Computed values

1. monoclinic Na4TiSe4 [C2/c, monoclinic]: r2SCAN+rVV10 average Na Bader charge 0.85 e, average Ti Bader charge 1.67 e, average Se Bader charge -1.27 e
2. orthorhombic PdPt3As [Cmcm, orthorhombic]: DFT (r2SCAN) average Pd Bader charge 0.06 e, average Pt Bader charge -0.19 e, average As Bader charge 0.50 e
3. tetragonal ScPd6Tl [P4/mmm, tetragonal]: DFT (r2SCAN) average Sc Bader charge 1.67 e, average Pd Bader charge -0.35 e, average Tl Bader charge 0.45 e
4. trigonal PbCu2SiS4 [P3221, trigonal]: DFT (r2SCAN) average Pb Bader charge 1.18 e, average Cu Bader charge 0.53 e, average Si Bader charge 2.65 e, average S Bader charge -1.22 e
5. triclinic AuNbF10 [P-1, triclinic]: r2SCAN+rVV10 average Au Bader charge 2.22 e, average Nb Bader charge 3.11 e, average F Bader charge -0.53 e
6. triclinic C9H5O5Re [P-1, triclinic]: r2SCAN+rVV10 average Re Bader charge 1.30 e, average H Bader charge 0.24 e, average C Bader charge 0.40 e, average O Bader charge -1.22 e
7. monoclinic C4H16As2N2O8 [P21/c, monoclinic]: r2SCAN+rVV10 average C Bader charge 0.28 e, average H Bader charge 0.34 e, average As Bader charge 2.80 e, average O Bader charge -1.24 e, average N Bader charge -1.14 e
8. monoclinic PrCo2Ga [P2/m, monoclinic]: DFT (r2SCAN) average Pr Bader charge 1.33 e, average Co Bader charge -0.53 e, average Ga Bader charge -0.28 e